Computed values

skutterudite Ru4CeP12; LDA; unit cell volume: 506.1 Å³; number of formula units Z: 2
C6H16NBr (P21); r2SCAN+rVV10; volume of the unit cell: 420.5 Å³; number of atoms in the cell: 48
AlRu2Nb (P4/mmm); PBEsol; cell volume V: 57.30 Å³; number of formula units Z: 1
tetragonal WBaO4; optPBE-vdW; conventional cell volume: 415.0 Å³; number of formula units Z: 4